Simulation summary

Compound, Symmetry, Functional, S_vib at 50 K [J/(mol K)], S_vib at 100 K [J/(mol K)], S_vib at 200 K [J/(mol K)], S_vib at 298 K [J/(mol K)], S_vib at 600 K [J/(mol K)], S_vib at 1000 K [J/(mol K)]
BaY2Te4, Cmcm, r2SCAN+rVV10, 59.5, 143.5, 252.0, 319.2, 439.6, 528.5